RhY3P [Cmcm] was studied in r2SCAN meta-GGA, where its cell volume V equals 498.8 Å³, its number of atoms in the cell equals 20 and its volume per atom equals 24.94 Å³. Within r²SCAN+U, Sr2MnMoO6 [I4/m] is found to have a cell volume V (20 atoms) of 247.2 Å³.